revTPSS predicts that Mo₃RuIrPt (Amm2) (remark: doubtful: it includes the strain energy of another functional's geometry) has a formation energy from the elements of -0.1 eV/atom.
r2SCAN+rVV10 gives NbW₂Te₂Se₄ (P3m1) a net magnetization of 0.048 T and a Fermi-level spin polarization of 17 %.